Simulation summary

Ba$_{2}$CaYCo$_{8}$O$_{14}$ (space group P1, no. 1) by r2SCAN+U => calcium electric field gradient (V$_{zz}$) -0.73 ×10²¹ V/m², calcium electric field gradient (EFG) asymmetry parameter 0.71, magnitude of e²qQ/h at the Ca site 0.721 MHz, maximum calcium nuclear quadrupole resonance (NQR) frequency 0.146 MHz, yttrium electric field gradient (V$_{zz}$) -2.59 ×10²¹ V/m², yttrium electric field gradient (EFG) asymmetry parameter 0.93
Cr$_{3}$RhS$_{6}$ (space group R-3, no. 148) by r²SCAN => magnetization 0.20 T
BiRhO3 (space group Pnma), (010) surface, ending in half a plane of BiO over O by r²SCAN => surface energy σ 1.46 J/m²
beta-SrGeP$_{2}$O$_{8}$, -2.4% equibiaxial strain in (001) by HSE06+BSE => E$_{B}$ of the lowest-lying direct exciton 1.169 eV, 589 nm reflectivity 7.522 %, refractive index n (λ = 589 nm) 1.756
brannerite-type MgV$_{2}$O$_{6}$, point defect Al$_{\mathrm{Mg}}$ by r2SCAN with HSE06 band edges (remark: further charges may be stable) => number of unpaired electrons in the +1 charge state 0.00, number of unpaired electrons in the 0 charge state 1
La$_{2}$Ni$_{3}$RuP$_{4}$ (space group P-4m2, no. 115) by r²SCAN => free-carrier plasma frequency 2.94 eV, v$_{F}$,rms 4.12 ×10⁵ m/s, electrical resistivity times electron MFP 26.8 ×10⁻¹⁶ Ω m², min. plasma freq. 2.34 eV, largest principal value of ω$_{p}$ 3.20 eV, ρλ product along the best axis 22.5 ×10⁻¹⁶ Ω m²
Ag$_{4}$PoSe (space group Amm2, no. 38) by r²SCAN => interband part of Im ε(ω) at a photon energy of 3 eV 10, interband part of Im ε(ω) at a photon energy of 5 eV 10
LaNiCu$_{2}$ (space group P-1, no. 2) by r²SCAN => shear elastic modulus 27.4 GPa, E-modulus 74.8 GPa, Poisson ratio 0.36, density ρ 7.91 g/cm^3, inverse volume compressibility 90.8 GPa, A$_{U}$ 0.91
Al6P5As (space group C222), +1.6% uniaxial strain along [010] by BEEF-vdW => V/N 21.4 Å³/atom
Al3N2As (space group P63mc), neutral Al vacancy (next to 1 N), 48-atom cell, from the pure elements by r2SCAN+SOC => energy of formation -1.32 eV
ScGa$_{2}$N$_{3}$ (space group Cmc2$_{1}$, no. 36) by r²SCAN (remark: without LO-TO splitting) => highest Γ-point phonon frequency 718 1/cm
GdSeF (space group P4/nmm) by HSE06 => calculated direct band gap 1.82 eV
PdNi$_{2}$ZnCd$_{2}$ (space group I4mm, no. 107) by SevenNet-0 (machine-learned potential) => G$_{H}$ 22.15 GPa, Hill-averaged Young's modulus 62.72 GPa, highest phonon frequency at q = 0 for the cell used in the calculation 210.2 1/cm, mixing energy relative to PdNi$_{2}$Zn$_{3}$ and PdNi$_{2}$Cd$_{3}$ in the P4/mmm structure 15.81 meV atom⁻¹, ν$_{VRH}$ 0.415, longitudinal wave velocity of the polycrystalline aggregate 4.019 km s⁻¹
Sc2ZrTiP4 (space group P2/m, no. 10) by r²SCAN => density of states at the Fermi level 0.47 per eV per atom
LaIrP$_{2}$ (space group R-3m, no. 166) by r²SCAN => density of states at the Fermi level 0.007 per eV per atom
YRuGa$_{5}$ (space group P4/mmm, no. 123) by r²SCAN => interband part of Im ε(ω) at a photon energy of 3 eV 17, interband part of Im ε(ω) at a photon energy of 5 eV 8.5
Sr$_{3}$SnS$_{4}$ (space group I4/mmm, no. 139) by r2SCAN+rVV10 => shear elastic modulus 32.6 GPa, E-modulus 81.9 GPa, Poisson ratio 0.26, density ρ 3.99 g/cm^3, inverse volume compressibility 55.8 GPa, A$_{U}$ 1.1
MgMnV$_{4}$O$_{12}$ (space group C2, no. 5) by r2SCAN+U => second-order elastic constant C$_{44}$ 20.4 GPa, second-order elastic constant C$_{55}$ 28.0 GPa, second-order elastic constant C$_{66}$ 21.7 GPa, second-order elastic constant C$_{15}$ 6.5 GPa, second-order elastic constant C$_{25}$ -2.6 GPa, second-order elastic constant C$_{35}$ -14.1 GPa
SrCrU2N5 (space group Immm) by r²SCAN => hole effective mass along the b axis 6.0 mₑ, effective mass of holes in the c direction 6.3 mₑ, effective mass of holes in the a direction 8.1 mₑ
Y$_{3}$Cu$_{2}$Ga (space group P4/mmm, no. 123) by r²SCAN => second-order elastic constant C$_{11}$ 115 GPa, second-order elastic constant C$_{12}$ 47.6 GPa, second-order elastic constant C$_{13}$ 54.0 GPa, second-order elastic constant C$_{33}$ 116 GPa, second-order elastic constant C$_{44}$ 40.3 GPa, second-order elastic constant C$_{66}$ 41.5 GPa
Rb$_{2}$Sn$_{2}$Te$_{3}$ (space group P2$_{1}$/c, no. 14) by r2SCAN+rVV10 => calculated bandgap 1.21 eV
Li$_{3}$LaAs$_{2}$ (space group P-3m1, no. 164), (0001) facet, half a layer of Li termination above Li and As, from the bulk band edges by r²SCAN => surface electron affinity (EA) 2.43 eV
usovite-type Ba$_{2}$CaMnFe$_{2}$F$_{14}$ by r2SCAN+U => barium electric field gradient (V$_{zz}$) 6.16 ×10²¹ V/m², barium electric field gradient (EFG) asymmetry parameter 0.38, magnitude of e²qQ/h at the Ba site 35.1 MHz, maximum barium nuclear quadrupole resonance (NQR) frequency 18.0 MHz, calcium electric field gradient (V$_{zz}$) 3.08 ×10²¹ V/m², calcium electric field gradient (EFG) asymmetry parameter 0.97
Ba$_{5}$Bi$_{2}$OS (space group P4/mmm, no. 123) by r²SCAN => r2SCAN band gap without spin-orbit coupling 0.80 eV